Simulation summary

Ta2O3 (space group P4/m) by DFT (r2SCAN) → conventional cell volume 180.9 Å³, number of formula units Z 3, volume per atom 12.06 Å³
TiPbS3 (space group P4mm) by PET-OMAD-S (machine-learned potential) (remark: doubtful: it relaxed to a cell whose proportions differ from the given one's by over 8%) → unit cell volume 112.2 Å³, number of formula units Z 1, volume per atom 22.43 Å³
TaSnZrSe4Te2 (space group Cm) by HISS → volume of the unit cell 528.9 Å³, number of atoms in the cell 18
yttrium oxide (space group Pbcn) by r2SCAN+rVV10 → unit cell volume (20 atoms) 279.7 Å³, volume per atom 13.99 Å³
CuAsS2 (space group Pnma) by DFT (r2SCAN) → volume of the unit cell (Z = 4) 312.0 Å³
IrSn2 (space group I4/mcm) by HSEsol+SOC → unit-cell volume (12 atoms) 229.6 Å³, volume per atom 19.14 Å³
titanium trialuminide (space group Fmmm) by hybrid DFT (HSE06) → volume of the unit cell 250.6 Å³, number of atoms in the cell 16, volume per atom 15.66 Å³
PbHf2 (space group I4/mcm) by PET-OMat-S (machine-learned potential) → cell volume (12 atoms) 280.8 Å³, volume per atom 23.40 Å³
GaB2PAs2 (space group P3m1) by MACE-MPA-0 (machine-learned potential) → unit-cell volume (6 atoms) 95.27 Å³
MnZrO3 (space group R-3) by r2SCAN+U → unit cell volume (hexagonal axes) 369.9 Å³, number of formula units Z 6
AlGaSb2 (space group P3m1) by DFT (PBE) → volume of the unit cell 120.5 Å³, number of atoms in the cell 4, volume per atom 30.12 Å³
Zr2Ru5ZnSi2 (space group P4/mbm) by DFT (r2SCAN) → unit cell volume (20 atoms) 299.6 Å³, volume per atom 14.98 Å³
CoW2Ta (space group Fm-3m) by DFT (PBEsol) (remark: not the ground state) → cell volume 238.1 Å³, number of atoms in the cell 16, volume per atom 14.88 Å³
InO (space group I4/mmm) by DFT (PBEsol) → volume of the conventional unit cell 144.0 Å³, number of formula units Z 4
AgLi2B2 (space group R-3m) by r2SCAN+rVV10 → unit cell volume (hexagonal axes) 173.8 Å³, number of formula units Z 3, volume per atom 11.59 Å³
C6Cl4S4 (space group P21/c) by rVV10 → conventional cell volume (Z = 2) 546.2 Å³